DFT results

NaN3 (R-3m) was studied in PET-OMAD-S (machine-learned potential), where its elastic constant C11 equals 31.14 GPa, its elastic constant C12 equals 11.52 GPa, its elastic constant C13 equals 20.41 GPa, its elastic constant C33 equals 88.27 GPa and its elastic constant C44 equals -4.35 GPa.
Within PET-OMat-S (machine-learned potential), AgAl$_3$ (I4/mmm) is found to have an elastic constant C11 of 96.03 GPa, an elastic constant C12 of 74.00 GPa, an elastic constant C13 of 62.37 GPa, an elastic constant C33 of 117.7 GPa and an elastic constant C44 of 2.11 GPa.
Within MACE-MPA-0 (machine-learned potential), TiGa (Pm$\bar{3}$m) (remark: doubtful: the cell is unstable against strain in DFT) is found to have an elastic constant C11 of 7.31 GPa, an elastic constant C12 of 116.2 GPa and an elastic constant C44 of 33.34 GPa.
Within PET-MAD-S 1.6 (machine-learned potential), SnZnSe$_2$ (P$\bar{4}$m2) (remark: doubtful: the cell is unstable against strain in DFT) is found to have an elastic constant C11 of 50.95 GPa, an elastic constant C12 of 25.98 GPa, an elastic constant C13 of 40.55 GPa, an elastic constant C33 of 75.66 GPa and an elastic constant C44 of -93.99 GPa.